Task: estimate the PBEsol, harmonic result for tetragonal H2SnTa3 (space group No. 131) (element: H).
Answer: PBEsol first phonon gap edge ratio (upper/lower, 1 if gapless) 4.59, ZPE (PBEsol) 97.7 meV/atom, harmonic lattice entropy at 298 K from PBEsol phonons 155.4 J/(mol K), mean vibration frequency ⟨ω⟩ of hydrogen atoms with the PBEsol functional 1311 1/cm, average force constant of the H atoms from DFT-PBEsol 105 N/m and 1D u_rms (H, 0 K, PBEsol) 0.1162 angstrom